First-principles data

## Pb$_5$Bi$_2$Te$_8$ (C2/m)
r²SCAN+rVV10 results
volume of the unit cell (30 atoms): 1043 Å³
volume per atom: 34.76 Å³

## NaAlGe$_3$O$_8$ (Cm)
r2SCAN meta-GGA results
volume of the unit cell (Z = 2): 265.7 Å³

## K$_2$SCl$_4$IBr (I4)
r²SCAN+D3(BJ)-ATM+SOC results
volume of the unit cell (18 atoms): 513.9 Å³
volume per atom: 28.55 Å³

## Sc16IrZnGa6Al8 (Fm-3m)
DFT (PBEsol) results
volume of the unit cell: 2336 Å³
number of atoms in the cell: 128
volume per atom: 18.25 Å³

## Mg$_2$Ga$_2$Se$_4$S (P$\bar{3}$m1)
r²SCAN+rVV10 results
volume of the unit cell (Z = 1): 202.5 Å³

## Mg$_2$NiCu$_3$ (R$\bar{3}$m)
DFT (PBEsol) results
volume of the unit cell (hexagonal axes): 244.5 Å³
number of atoms in the cell: 18
volume per atom: 13.58 Å³

## YGaGe$_2$ (P4/mmm)
HSE06 hybrid DFT results
volume of the unit cell: 78.62 Å³
number of formula units Z: 1

## Li$_2$ZnGeO$_4$ (Pc)
r²SCANh results
volume of the unit cell: 171.2 Å³
number of atoms in the cell: 16

## NbO (Pm$\bar{3}$m)
DFT (PBEsol) results
volume of the unit cell: 73.50 Å³
number of atoms in the cell: 6

## Sc$_2$GaAlO$_6$ (R3)
DFT (PBEsol) results
volume of the unit cell (hexagonal axes, 30 atoms): 306.1 Å³

## Ba$_3$HfTiSnO$_9$ (P3m1)
r2SCAN meta-GGA results
volume of the unit cell (Z = 1): 206.6 Å³
volume per atom: 13.77 Å³

## In$_3$GaPAs$_3$ (P3m1)
optB88-vdW results
volume of the unit cell: 221.0 Å³
number of atoms in the cell: 8

## MgNi4S6 (R-3)
MACE-MPA-0 (machine-learned potential) results
volume of the unit cell (hexagonal axes, 33 atoms): 495.5 Å³

## GeSi$_2$O$_6$ (C2)
PBE+D3(BJ) results
volume of the unit cell: 228.4 Å³
number of formula units Z: 2

## Sr2Rh3 (R-3m)
r2SCAN meta-GGA results
volume of the unit cell (hexagonal axes, 15 atoms): 345.9 Å³

## NiCrO$_3$ (P$\bar{1}$)
r²SCAN+U results
volume of the unit cell (10 atoms): 95.90 Å³